First-principles data

r2SCAN with HSE06 band edges predicts that a Ge atom occupying a P lattice site in rhombohedral Cu₄SnP₁₀ in R3m (9b site (0.17, 0.83, 0.33), under growth conditions most favorable to the defect) has a formation energy with Fermi level at valence band top (charge 0) of 1.15 eV and a formation energy with Fermi level at valence band top (charge -1) of 1.34 eV.
r2SCAN with HSE06 band edges gives antisite Ag on the Zn sublattice in monoclinic AgZnPO₄ in P2₁/c (growth conditions most conducive to defect formation) (remark: further charges may be stable) a formation energy with Fermi level at valence band top (charge 0) of 0.75 eV and a formation energy with Fermi level at valence band top (charge -1) of 2.71 eV.
r2SCAN+rVV10 with HSE06 band edges predicts that a Br atom occupying a Te lattice site in tetragonal BaCaTe₄ in P4/nbm (growth conditions most conducive to defect formation) has a formation energy with Fermi level at valence band top (charge +1) of 1.49 eV, a formation energy with Fermi level at valence band top (charge 0) of 1.29 eV and a formation energy with Fermi level at valence band top (charge -1) of 1.32 eV.
r2SCAN with HSE06 band edges gives a La atom occupying a Ca lattice site in scheelite CaWO₄ (growth conditions most conducive to defect formation) (remark: further charges may be stable) a formation energy with Fermi level at valence band top (charge +1) of -3.90 eV.